Computed values

r2SCAN predicts that Ni on the Cu site in rhombohedral β-CuCNS (1 in 8) has an a-axis length of 3.759 angstrom, a length of lattice vector c of 16.39 angstrom, an average nearest-neighbor distance at the doped site of 1.856 angstrom and a change in cell volume per atom of -1.379 %.

HSE06 predicts that FePCl8 (space group Pbcm) has a calculated electronic band gap of 3.76 eV.

r2SCAN+rVV10 gives the hexagonal CuScO2(10-10)/trigonal SnSe2(0001) interface a work of separation per unit area of 0.42 J/m^2, a shortest film–substrate distance of 3.05 angstrom and an interfacial dipole of -0.55 eV.

r2SCAN+rVV10 gives RuBrCl5 (space group C2/c) a magnetic moment per atom of 0.00 μB per atom.

r2SCAN+rVV10 gives a (102) slab of CaSiAs2 (space group I-42d) (remark: perhaps lowered by a distortion) a surface energy per unit area of 0.76 J/m^2.

r2SCAN and r2SCAN+rVV10 gives silicon monotelluride (space group Cmc21) (remark: signs depend on the cell's orientation) a linear electrooptic coefficient r33 (electronic only) of 18.0 pm/V, a linear electrooptic coefficient r23 (electronic only) of 4.65 pm/V, a linear electrooptic coefficient r42 (electronic only) of 3.76 pm/V, a linear electrooptic coefficient r51 (electronic only) of 1.53 pm/V and a linear electrooptic coefficient r13 (electronic only) of 1.42 pm/V.

HSE06 predicts that PtSeS (space group C2/m) has an optical dielectric constant of 11.8, a refractive index of 3.44, a double refraction of 1.196, a reflectivity below the band gap of 0.302 and an electronic polarizability of 12.0 Å³ per formula unit.

r2SCAN gives La2CuZrO6 (space group P21/m) an electron effective mass along a of 1.7 m0, a me*[010] of 1.7 m0 and an effective mass of electrons along the ab-plane normal of 6.5 m0.

r2SCAN predicts that Sr2CaUO6 (space group P21/c) has a bulk modulus divided by modulus of rigidity of 2.12, a speed of longitudinal sound waves of 5.46 km/s, a sound velocity vT (shear mode) of 2.94 km/s, a vm of 3.28 km/s, a ΘD of 394 K and a minimum lattice thermal conductivity of 1.0 W/(m K).

r2SCAN+rVV10 predicts that C7H12Li2O11S (space group P-1) has a modulus of rigidity (G) of 14.3 GPa, a Young's modulus of 36.6 GPa, a Poisson ratio of 0.28, a crystallographic density Dx of 1.83 g/cc, a bulk modulus under hydrostatic loading of 25.9 GPa and an elastic anisotropy index Aᵁ of 2.9.

r2SCAN predicts that La2AuZn3Ge4 (space group P-4m2) has a real permittivity ε′ at 633 nm of -1.2 and an imaginary part of the dielectric constant at a wavelength of 633 nm of 26.

r2SCAN predicts that potassium cuprate(III) (space group Cmcm) has an ω_max of 727 cm-1, a maximum longitudinal phonon frequency at the Gamma point of 727 cm-1, a centroid of the phonon DOS of 320 cm-1, a Debye temperature from the mean phonon frequency of 614 K, a widest gap in the phonon density of states of 106 cm-1 and a ZPVE of 59.5 meV atom⁻¹.